Computed values

According to PBEsol, Sc3Sb2S (space group Immm) (remark: without LO-TO splitting) has a top optical phonon of 289 cm-1.
At the G0W0 from r2SCAN (with r2SCAN's spin-orbit coupling added) level, Rb2Mo3O9(TeO3) (space group R3) shows a computed least direct gap by G0W0 with spin-orbit coupling of 3.69 eV and a computed excess of the least direct gap over the band gap by G0W0 with spin-orbit coupling of 0.00 eV.
At the r2SCAN+rVV10 level, Ag2MnAlTe4 (space group I-4) (at a temperature of 300 K) shows a frequency below which heat is carried (50%) of 20 cm-1 and a frequency below which heat is carried (90%) of 65 cm-1.
According to r²SCAN, Sr6Au5 (space group Immm) has an electrons per atom (filled shells, Au 5d) of 9.9 and a band centre from the Fermi level (filled shells, Au 5d) of -4.68 eV.